Computed values

Task: estimate the r2SCAN result for the (100) surface of ZrMn4Al in F-43m (ending in half a plane of Mn over Al).
Answer: work function Φ 3.91 eV

Task: estimate the HSE06, with r²SCAN's spin-orbit correction result for O8 Sn1 Zr3 in No. 2 (wavelength: 193, thickness: 1000, diameter: 30, bias: 2, gap: HSE06, bands: semilocal).
Answer: computed photodiode band gap 4.90 eV

Q: What does r2SCAN give for C2 Nb1 Sn2 Zr3 in No. 156?
A: The Drude plasma energy ħΩ_p is 4.34 eV, the rms electron group velocity at EF is 5.12 ×10⁵ m/s, the product of resistivity and mean free path is 15.9 ×10⁻¹⁶ Ω m², the min. plasma freq. is 3.08 eV, the largest principal value of ωp is 4.84 eV and the ρ × λ (best axis) is 12.9 ×10⁻¹⁶ Ω m².

Task: estimate the r2SCAN result for La2 Pd2 Sb1 in No. 127.
Answer: Vzz(La) -4.77 ×10²¹ V/m², quadrupole asymmetry parameter for lanthanum 0.32, absolute value of the nuclear quadrupole coupling constant of lanthanum 23.8 MHz, position of the highest-frequency peak in the lanthanum NQR spectrum 5.04 MHz, Vzz(Pd) 13.2 ×10²¹ V/m² and quadrupole asymmetry parameter for palladium 0.22

Task: estimate the r2SCAN result for Pd1 Sb1 Yb1 in No. 216.
Answer: density of states at the Fermi level 2.14 per eV per atom

Q: What does r2SCAN give for Ba1 Cs2 F6 Sr1 in No. 14?
A: The average volume of cesium atoms by Bader partitioning is 37.3 Å^3, the average volume of barium atoms by Bader partitioning is 24.9 Å^3, the average volume of strontium atoms by Bader partitioning is 17.0 Å^3 and the average volume of fluorine atoms by Bader partitioning is 19.0 Å^3.

Task: estimate the PBEsol result for Au2 Ga3 In1 Ti2 in No. 69.
Answer: bulk elastic modulus 127 GPa

Task: estimate the r2SCAN result for I6 O1 Si2 in No. 148.
Answer: ρ_calc 3.20 g/cm^3, ΔE vs. competing phases 51 meV atom⁻¹ and cohesive energy (E_coh) 3.00 eV per atom

Task: estimate the r²SCAN+rVV10 with HSE06 band edges result for a TmN(100)/ZnSiO3(110) junction (remark: 4f levels left out).
Answer: VBO (TmN relative to ZnSiO3) 4.08 eV and CBO (TmN relative to ZnSiO3) -0.538 eV

Task: estimate the r²SCAN+rVV10 result for Ce1 Gd1 S2 Se4 in No. 38.
Answer: cerium 5d density of states at the Fermi energy per eV per cerium atom 0.056, cerium 4f density of states at the Fermi energy per eV per cerium atom 1.75, gadolinium 5d density of states at the Fermi energy per eV per gadolinium atom 0.020, gadolinium 4f density of states at the Fermi energy per eV per gadolinium atom 0.009, selenium 4p density of states at the Fermi energy per eV per selenium atom 0.24 and sulfur 3p density of states at the Fermi energy per eV per sulfur atom 0.021

Q: What does mBEEF give for Pd3 Rh2 in No. 166 (-0.8% uniaxial deformation along [1-100])?
A: The average DOS within approximately ±0.2 eV of the Fermi level is 1.574 states/eV per atom.

Q: What does r2SCAN give for Ba4 Nb3 O12 Zn1 in No. 229?
A: The number of electrons in occupied 5p states per Ba atom is 5.9, the normalized first moment of the occupied Ba 5p projected density of states about EF is -13.59 eV, the number of electrons in occupied 3d states per Zn atom is 9.9, the normalized first moment of the occupied Zn 3d projected density of states about EF is -7.00 eV, the number of electrons in occupied 4d states per Nb atom is 2.7 and the normalized first moment of the occupied Nb 4d projected density of states about EF is -6.25 eV.

Task: estimate the HSE06 result for AlAsO4 in P21.
Answer: computed band gap 6.28 eV

Q: What does r²SCAN with HSE06 band edges give for an O_F center in matlockite-type SrClF in No. 129 (Δμ at the growth limit of lowest defect ΔHf)?
A: The defect formation energy at mid-gap is 0.15 eV.

Q: What does r²SCAN+rVV10 give for I1 N1 U1 in No. 129?
A: The ⟨q_Bader⟩(U) is 2.17 e, the ⟨q_Bader⟩(N) is -1.54 e and the ⟨q_Bader⟩(I) is -0.63 e.

Q: What does r2SCAN give for Al1 Mg8 in No. 139?
A: The computed band gap is 0.00 eV.